DFT results

1. HfSn2O6 [R-3], at 2 GPa: rVV10 lowest optical phonon at the zone centre (negative if imaginary) 34.70 cm⁻¹
2. Al5N4P [Imm2]: PET-OMAD-S (machine-learned potential) lowest optical phonon at the zone centre (negative if imaginary) 160.9 cm⁻¹
3. CdHgZn2S4 [P-42m]: DFT (PBEsol) lowest optical phonon at the zone centre (negative if imaginary) 41.28 cm⁻¹
4. tetragonal YSi2, ε_biax = -1.5% in the (110) plane: DFT (PBEsol) lowest optical phonon at the zone centre (negative if imaginary) 107.9 cm⁻¹
5. Nb8Ni3Ru [C2/m], -3% biaxial strain in the (001) plane, other dimensions held: r2SCAN meta-GGA lowest optical phonon at the zone centre (negative if imaginary) 94.51 cm⁻¹
6. ZnMoN2 [P63/mmc]: DFT (PBEsol) lowest optical phonon at the zone centre (negative if imaginary) 67.06 cm⁻¹, mean electronic relative permittivity 14.16, long-wavelength refractive index (mean over directions) 3.763
7. LiMgPdSn-type MnCoNiAl: DFT (PBEsol) lowest optical phonon at the zone centre (negative if imaginary) 230.1 cm⁻¹
8. Zn5S4Te [P3m1], uniaxial strain ∥ [1-100]: -1%: HSE06 hybrid DFT lowest optical phonon at the zone centre (negative if imaginary) 23.34 cm⁻¹